DFT results

compound & space group & method & remark & result \\
\hline
Ti2NiAl9 & P-1 & PET-OMat-S (machine-learned potential) & - & unit cell volume 187.7 Å³; number of formula units Z 1; volume per atom 15.64 Å³ \\
LuGa7Al8As8P8 & P1 & r2SCANh & - & cell volume 703.7 Å³; number of atoms in the cell 32 \\
MgPdGa & P-62m & r2SCAN & - & volume of the unit cell (Z = 3) 146.4 Å³ \\
Ti5W3CN3 & Imm2 & SevenNet-l3i5 (machine-learned potential) & - & cell volume V (Z = 2) 298.4 Å³; volume per atom 12.43 Å³ \\
MgZnMn3Ti3O12 & R3 & r2SCAN & - & unit cell volume (hexagonal axes) 612.6 Å³; number of atoms in the cell 60; volume per atom 10.21 Å³ \\
VIrB3 & Cmcm & r2SCAN & - & conventional cell volume 176.4 Å³; number of atoms in the cell 20 \\
MoNiAs2 & P63/mmc & r2SCAN & - & unit-cell volume (8 atoms) 121.3 Å³ \\
UIr2B2C & I4/mmm & r2SCAN & - & unit-cell volume 150.7 Å³; number of formula units Z 2 \\
ordered Mg0.5Zn0.5S0.25Te0.5Se0.25 & Pm & PET-OMAD-S (machine-learned potential) & - & unit cell volume 210.8 Å³; number of atoms in the cell 8 \\
SnSc4Te7 & P-3m1 & LDA & - & unit cell volume 340.7 Å³; number of atoms in the cell 12; volume per atom 28.39 Å³ \\
CO2 & R-3c & r2SCAN+rVV10 & doubtful & cell volume V (hexagonal axes) 969.2 Å³; number of atoms in the cell 72; volume per atom 13.46 Å³ \\
ordered CuSn0.5Si0.5P2 & C2 & r2SCAN & - & cell volume 308.5 Å³; number of atoms in the cell 16 \\